First-principles data

According to r2SCAN meta-GGA, NbHf₄C₄ (I4/m, no. 87) has a mean Bader charge (Hf) of 1.85 e, a mean Bader charge (Nb) of 1.10 e and a mean Bader charge (C) of -2.12 e.
According to r2SCAN with spin–orbit coupling, V₂AsN (P6₃/mmc, no. 194) has an orbital moments (spins along c, V) of -0.015 μB and an orbital moments (spins along a, V) of -0.012 μB.